Ruddlesden-Popper Sr2HfO4 (I4/mmm) was studied in r²SCAN+rVV10, where its volume of the conventional unit cell equals 211.3 Å³, its number of formula units Z equals 2 and its volume per atom equals 15.09 Å³.
Within MACE-MPA-0 (machine-learned potential), tetragonal CoLa2C2 (I4/mmm) is found to have a volume of the conventional unit cell of 186.2 Å³, a number of atoms in the cell of 10 and a volume per atom of 18.62 Å³.
Within r²SCAN+U, monoclinic Cu2NiGeO4 (P2/m) is found to have a volume of the conventional unit cell (Z = 1) of 86.56 Å³.
Within DFT (PBEsol), TaNb2N3 (Immm) is found to have a volume of the conventional unit cell of 127.0 Å³ and a number of formula units Z of 2.
Ca2UAs2O10 (C2/m) was studied in r²SCAN+D3(BJ), where its volume of the conventional unit cell equals 406.9 Å³ and its number of formula units Z equals 2.
tetragonal RuCuAl2 (P4/mmm) was studied in r2SCAN meta-GGA, where its volume of the conventional unit cell equals 52.44 Å³ and its number of formula units Z equals 1.
SnGe (F-43m) was studied in DFT (PBEsol), where its volume of the conventional unit cell equals 228.5 Å³ and its number of atoms in the cell equals 8.
Within r2SCAN meta-GGA, orthorhombic Mn3FePt2Ni6 (Pmm2) is found to have a volume of the conventional unit cell (12 atoms) of 148.2 Å³ and a volume per atom of 12.35 Å³.
hexagonal BaPd2 (P6/mmm) was studied in DFT (PBEsol), where its volume of the conventional unit cell (3 atoms) equals 74.84 Å³.
V2RuCoSi2 (Pmn21) was studied in WC, where its volume of the conventional unit cell (12 atoms) equals 152.3 Å³.
Within r²SCAN+D3(BJ), Ta2CTe2 (R-3m) is found to have a volume of the conventional unit cell (hexagonal axes, Z = 3) of 298.9 Å³.
cubic GaBi3 (Pm-3m) was studied in BEEF-vdW, where its volume of the conventional unit cell equals 123.4 Å³, its number of formula units Z equals 1 and its volume per atom equals 30.85 Å³.
InGaAl2P2Sb2 (P2) was studied in DFT-LDA, where its volume of the conventional unit cell equals 199.9 Å³ and its number of formula units Z equals 1.
Within rMS-RPBEl, rhombohedral AgAlSe2 (silver aluminium diselenide) (R-3m) is found to have a volume of the conventional unit cell (hexagonal axes, Z = 3) of 243.3 Å³.
Within r²SCAN+D4, cubic Cd4As2I3 (Pa-3) is found to have a volume of the conventional unit cell of 2228 Å³, a number of atoms in the cell of 72 and a volume per atom of 30.94 Å³.
rock salt stannous selenide was studied in r²SCAN+rVV10, where its volume of the conventional unit cell (Z = 4) equals 215.1 Å³ and its volume per atom equals 26.88 Å³.
rhombohedral AgYS2 (R3m) was studied in SCAN, where its volume of the conventional unit cell (hexagonal axes) equals 281.6 Å³, its number of atoms in the cell equals 12 and its volume per atom equals 23.47 Å³.
Within r²SCAN+U, La5Mo4O16 (P1) is found to have a volume of the conventional unit cell (25 atoms) of 333.8 Å³.
Within optB88-vdW, trigonal AcScSeO6 (P312) is found to have a volume of the conventional unit cell of 126.4 Å³ and a number of atoms in the cell of 9.
MoPt2-type VPt2 was studied in r2SCAN meta-GGA, where its volume of the conventional unit cell (6 atoms) equals 86.40 Å³ and its volume per atom equals 14.40 Å³.
orthorhombic HgCdTe2 (Pmc2_1) was studied in PET-OMat-S (machine-learned potential), where its volume of the conventional unit cell equals 293.4 Å³ and its number of formula units Z equals 2.
Within DFT (PBE), ZrMoN2 (P-3m1) is found to have a volume of the conventional unit cell (Z = 1) of 44.68 Å³.
orthorhombic LaZnGe (Imma) was studied in MACE-MPA-0 (machine-learned potential), where its volume of the conventional unit cell (12 atoms) equals 285.7 Å³ and its volume per atom equals 23.81 Å³.
Within SevenNet-0 (machine-learned potential), tetragonal MgSc2Hf (P4/mmm) is found to have a volume of the conventional unit cell (4 atoms) of 93.88 Å³ and a volume per atom of 23.47 Å³.